formula, space group, system, functional, remark, result
LiAg3HfS4, P-43m, -, r2SCAN meta-GGA, -, ΔEf -0.84 eV atom⁻¹
Au5AgP, P4/mmm, -, PET-OMat-S (machine-learned potential), -, lowest q = 0 optical phonon frequency ν_opt (minus sign if imaginary) 47.66 cm⁻¹
Ti6Ga2N, I4/mmm, -, r2SCAN meta-GGA, "With all its spins parallel, the crystal lies 6.5 meV per spin above this order in r2SCAN, which is far more than in the model. So its spins don't follow the model, and none of these values can be relied on", asymptotic Curie temperature 323 K
RbMg4Bi2Sb, P4/mmm, -, r2SCAN+rVV10, -, average volume per atom 31.5 Å^3/atom
LaZrP2, R-3m, -, r2SCAN meta-GGA, -, elastic constant C11 179 GPa; elastic constant C12 51.8 GPa; elastic constant C13 76.4 GPa; elastic constant C33 180 GPa; elastic constant C44 87.1 GPa; elastic constant C14 28.9 GPa
MgB2C2, Pnnm, p-type carriers, r2SCAN with spin–orbit coupling, -, maximum power factor per unit relaxation time (PF/τ) at 300 K 9.9 ×10¹⁰ W/(m K² s); maximum power factor per unit relaxation time (PF/τ) at 600 K 36 ×10¹⁰ W/(m K² s); maximum power factor per unit relaxation time (PF/τ) at 900 K 69 ×10¹⁰ W/(m K² s)
IrS4, P21/c, -, r2SCAN+rVV10, -, plasma frequency 2.62 eV; √⟨v_F²⟩ 3.26 ×10⁵ m/s; ρ0λ product 25.0 ×10⁻¹⁶ Ω m²; minimum unscreened plasma frequency 1.36 eV; maximum Drude plasma frequency 3.51 eV; resistivity × MFP along the best axis 14.4 ×10⁻¹⁶ Ω m²
BeSiN2(010) on KLaTe2(10-14), -, -, r2SCAN+rVV10 with HSE06 band edges, -, valence band offset ΔEv (positive if lower in the substrate) -1.60 eV; conduction band offset ΔEc (positive if lower in the substrate) 2.94 eV
Ta8Os, R-3, -, r2SCAN+rVV10, -, shear modulus G 75 GPa; Young's modulus 201 GPa
rhombohedral Ni3C, -, "Cl_C, sublattice concentration 1/8", TM, "doubtful: the average over energy may be far from the value at the Fermi level itself, and can even change the other way", density of electronic states g(E) within roughly 0.4 eV on either side of the Fermi level 0.646 states/eV per atom
Rb2SrMgBi2, P-4m2, -, AM05, -, average volume per atom 41.2 Å^3/atom
KAlW2O8, P-3m1, -, r2SCAN meta-GGA, -, modulus of the aluminum nuclear quadrupole coupling e²Qq/h 0.332 MHz; frequency of the uppermost Al NQR line 0.100 MHz; Vzz(W) 5.25 ×10²¹ V/m²; quadrupole asymmetry parameter for tungsten 0.00
K3Ca2MoO6, C2/m, -, r2SCAN+U, -, ΔE_hull 32 meV per atom; ρ_calc 3.64 g/cm3
CaAu2F8, P4/mcc, -, r2SCAN meta-GGA, -, lattice vibrational free energy at 50 K 50 meV per atom; lattice vibrational free energy at 100 K 47 meV per atom; lattice vibrational free energy at 200 K 31 meV per atom; lattice vibrational free energy at 298 K 7 meV per atom; lattice vibrational free energy at 600 K -107 meV per atom; lattice vibrational free energy at 1000 K -314 meV per atom
BaCa(CO3)2, P321, -, r2SCAN meta-GGA, -, rms thermal displacement of Ba atoms parallel to c at 298 K 0.095 angstrom; Ba RMS displacement ⊥ c at 298 K 0.087 angstrom; rms thermal displacement of Ca atoms parallel to c at 298 K 0.099 angstrom; Ca RMS displacement ⊥ c at 298 K 0.088 angstrom; rms thermal displacement of C atoms parallel to c at 298 K 0.090 angstrom; C RMS displacement ⊥ c at 298 K 0.090 angstrom
Y4CrOS6, Pmn21, -, r2SCAN meta-GGA, -, average volume per atom 19.4 Å^3/atom
Na3Sr2TaO6, C2/m, -, r2SCAN meta-GGA, -, conduction-band density-of-states effective mass 0.53 m0; CB effective density of states at 300 K 9.8e+18 per cm³; splitting between the lowest and second-lowest conduction bands 1.00 eV; hole mass 4.7 m0; valence-band density-of-states effective mass 11 m0; hole effective density of states (Nv) at 300 K 8.7e+20 per cm³
RbLiHfF6, P312, -, PET-MAD-S 1.6 (machine-learned potential), -, incompressibility 29 GPa
Ca2Sn3O8, C2/m, p-type carriers, r2SCAN with spin–orbit coupling, "The holes are so heavy that they may hop rather than move in bands, which the calculation assumes", thermoelectric power at 900 K and a carrier density of 1e+18 cm⁻³ 883 uV/K; thermoelectric power at 900 K and a carrier density of 1e+19 cm⁻³ 685 uV/K; thermoelectric power at 900 K and a carrier density of 1e+20 cm⁻³ 486 uV/K; thermoelectric power at 900 K and a carrier density of 1e+21 cm⁻³ 288 uV/K
Pt2Sc2O7, Fd-3m, -, r2SCAN meta-GGA, -, average Bader volume of Pt 12.8 Å3; average Bader volume of Sc 8.5 Å3; average Bader volume of O 11.0 Å3
Ra2HfTiO6, Fm-3m, -, HSE06 hybrid DFT, -, average volume per atom 14.0 Å^3/atom
Sr2NiAs2, C2/m, -, r2SCAN meta-GGA, -, free-carrier plasma energy without interband screening 2.33 eV; unscreened plasma energy (minimum over polarisation directions) 0.91 eV; lowest bulk plasmon energy 13.48 eV; solar absorptance αs (opaque) 61 %; VLT (10 nm film) 40 %; width of the hyperbolic region 0.48 eV
Sr5Al4, C2/m, -, r2SCAN meta-GGA, -, absorptive part of the interband relative permittivity at 0.5 eV 44; absorptive part of the interband relative permittivity at 0.75 eV 24; absorptive part of the interband relative permittivity at 1 eV 24; absorptive part of the interband relative permittivity at 1.25 eV 18; absorptive part of the interband relative permittivity at 1.5 eV 20; absorptive part of the interband relative permittivity at 2 eV 13
Co4STe3, P4mm, -, PBEsol+DMFT, -, maximum PM-phase persistent d-shell moment 0.328 μ_B; instantaneous d-shell moment (maximum over sites) 1.488 μ_B; mass enhancement m*/m 1.435
FrTa(AsO4)2, C2/m, -, r2SCAN meta-GGA, -, ΔE_hull 0.0 meV per atom; ρ_calc 5.12 g/cm3; formation enthalpy with spin-orbit coupling -1.998 eV atom⁻¹
ScP on c-BN(110), -, -, r2SCAN with HSE06 band edges, this method failed its lab check, n-SBH 3.27 eV; p-SBH 2.51 eV
Ti3Nb2B6, Cmmm, -, r2SCAN meta-GGA, -, nearest-neighbour B–B distance 1.75 angstrom; nearest-neighbour Ti–B distance 2.33 angstrom; nearest-neighbour Nb–B distance 2.38 angstrom
Ge6Se5Te, C2/m, "ε_[100] = -3%, uniaxial", r2SCAN meta-GGA, -, lattice constant a 12.90 angstrom; b lattice parameter 4.074 angstrom; lattice parameter c 11.54 angstrom; ρ_calc 5.719 g/cm3; mean NN distance 2.654 angstrom; distance from selenium to the closest atom in its first coordination shell 2.561 angstrom
Pt5ZnP, P4/mmm, -, r2SCAN meta-GGA, -, rms thermal displacement of Pt atoms parallel to c at 298 K 0.073 angstrom; Pt RMS displacement ⊥ c at 298 K 0.074 angstrom; rms thermal displacement of Zn atoms parallel to c at 298 K 0.093 angstrom; Zn RMS displacement ⊥ c at 298 K 0.093 angstrom; rms thermal displacement of P atoms parallel to c at 298 K 0.070 angstrom; P RMS displacement ⊥ c at 298 K 0.070 angstrom
WPt2, Immm, -, PBEsol with spin–orbit coupling, -, Tc (μ* = 0.10) 1.0 K; Tc (μ* = 0.16) 0.18 K
FeRh3Pt12, P4/mmm, -, r2SCAN meta-GGA, -, avg. Bader charge (Fe) 1.05 e; avg. Bader charge (Rh) 0.27 e; avg. Bader charge (Pt) -0.15 e
Cd3BeSe4, P-43m, -, r2SCAN+rVV10, without LO-TO splitting, ω_max(Γ) 425 cm⁻¹